At the r²SCAN level, GeLi3O8Rh3 [R-3m] shows an energy separation between the two highest valence bands of 0.05 eV.
According to r2SCAN+rVV10, F8MgO2V2 [C2/m] has a bulk modulus of 26 GPa.
At the r2SCAN+rVV10 level, Cl4CsLiNa2 [Cmcm] shows an electron effective mass of 0.44 mₑ.
According to r²SCAN, O7Pb3Ti2 [I4/mmm] has an E_form of -2.26 eV atom⁻¹.
At the HSE06 + SOC level, Ag2BaS2Se2Si [C2] shows a ratio of electrical conductivity to relaxation time along the highest-conductivity axis at 900 K without doping of 0.00020 ×10¹⁸ per Ω m s, an intrinsic conductivity per relaxation time σ/τ at 900 K along the second most conductive axis of 0.00015 ×10¹⁸ per Ω m s and a σ3/τ (undoped, 900 K) of 0.00010 ×10¹⁸ per Ω m s.
At the r2SCAN+rVV10 level, SrS2 (112) (I4/mcm) on SiO2 (100) (P4_12_12) shows a shortest distance across the interface of 2.13 angstrom.
At the optB88-vdW level, Se4Te2V3 [P3m1] shows a DOS within ~0.2 eV of EF of 0.506 states/eV per atom, a near-EF spin polarization of -34.25 % and a maximum atom-resolved spin moment of 1.093 μB.
According to r²SCAN, KS4SiY [P2_1] (at 600 K) has a lattice thermal conductivity along the a axis of 0.86 W m-1 K-1, a κL,b of 0.80 W m-1 K-1 and a c-axis lattice thermal conductivity of 0.41 W m-1 K-1.
At the r²SCAN level, As4Ba2Li4Sr [Immm] shows an E_form of -1.12 eV atom⁻¹.
At the r2SCAN+rVV10 level, As5AtTe7 [Cm] shows an average As Bader charge of 0.17 e, an average Te Bader charge of -0.10 e and an average At Bader charge of -0.15 e.
At the GGA-PBEsol level, Ag3AuS2 [R32] shows a bulk modulus of 57 GPa.
According to HSE, Al3In9Ru4 [P1] (+2.4% biaxial strain in the (001) plane, other dimensions held) has a theoretical VBM–CBM gap of 0.36 eV.
At the r2SCAN+rVV10 level, PTe2Ti2 [R-3m] shows an E_form of -1.04 eV atom⁻¹.
At the HSE level, O5Pu2Te2Ti2 [I4/mmm] shows a theoretical band gap in one spin channel of 0.40 eV.
At the r2SCAN+rVV10 level, Fm-3m Cu(100) on Amm2 BaTiO3(100) (remark: this method failed a lab check: work of separation) shows a work of separation W_sep of 1.39 J m-2.
According to r2SCAN with HSE06 band edges, the N_{O} defect in stetindite (CeO4Si) (in the growth that favours it most) has a formation energy with the Fermi level at midgap of 3.58 eV.